DFT results

rigid-ion Morse (force field) predicts that MnZn3O4 (space group P-43m) has a volume of 12.2 Å^3/atom.
r2SCAN+U and HSE06 predicts that triclinic CaFe$_4$(PO$_4$)$_4$ (space group P1) has a longitudinal e$_{max}$ of 0.56 C/m² and a max. e31,f (clamped film) of 0.97 C/m².
r²SCAN gives a (1 1 0)-oriented surface of Heusler TmAu$_2$In (space group Fm$\bar{3}$m) (top layer TmAu$_2$In, then TmAu$_2$In) a workfunction of 4.08 eV.
r²SCAN gives orthorhombic ScRu$_2$GaC (space group Cmcm) a σ$_{abs}$/V for a small spherical nanoparticle in water at λ = 400–700 nm of 13 μm²/μm³ and a σ$_{abs}$/V for a small spherical nanoparticle in water at λ = 700–1350 nm of 4.9 μm²/μm³.
r²SCAN gives triclinic LaCuW$_2$O$_8$ (space group P$\bar{1}$) a stiffness matrix element C$_{45}$ of 7.4 GPa, a stiffness matrix element C$_{46}$ of 0.3 GPa and a stiffness matrix element C$_{56}$ of 2.7 GPa.
PBEsol gives orthorhombic Nb$_3$Ga$_4$ (space group Immm) a density of states within about 0.2 eV of the Fermi energy of 0.440 states/eV per atom, a Hill shear modulus of 75.26 GPa, a Hill-averaged Young's modulus of 194.8 GPa, a Poisson's ratio (Voigt–Reuss–Hill average) of 0.294, a polycrystalline P-wave velocity of 5.596 km s⁻¹ and a transverse acoustic velocity v$_T$ in polycrystalline form of 3.023 km s⁻¹.
r2SCAN+rVV10 gives tetragonal CuAuGa$_2$Te$_4$ (space group I$\bar{4}$) an energy above the convex hull of 22 meV/atom, a cohesive energy of 3.27 eV/atom, a ρ$_{calc}$ of 6.70 g/cm³ and a spin-orbit-corrected formation energy per atom of -0.260 eV/atom.
r2SCAN+rVV10 gives monoclinic KTlCd$_2$Cl$_6$ (space group C2/c) a volume of 27.6 Å^3/atom.